Simulation summary

According to PBE0, CaLaAgF₆ (P3) has a net moment per formula unit of 0.00 μB.
According to r2SCAN+rVV10, RbAu (Pnma) has a magnetic moment of 0.00 μB/formula unit.
At the HSE06 level, ZrCo₂P₂ (I4/mmm) (remark: other calculations of this phase find no net moment) shows a net magnetic moment per f.u. of 1.63 Bohr magnetons.
According to r²SCAN, KNaBi₂O₄ (C2) has a total magnetic moment of 0.00 μB per formula unit.
At the r²SCAN level, NiGe₃S₄ (Pmmm) (remark: another spin order may be lower) shows a total magnetic moment per formula unit of 1.67 μB.
At the r2SCAN+D3(BJ) level, FeCl₄ (I4̄2m) shows a total magnetic moment per formula unit of 4.0 μB.
At the r2SCAN+rVV10 level, KMnVF6 (P312) (remark: another spin order may be lower) shows a total magnetic moment per formula unit of 7.00 μB.
At the HSE06 level, La₉Al₅Se₂₁ (R3) shows a magnetic moment per formula unit of 0.00 μB.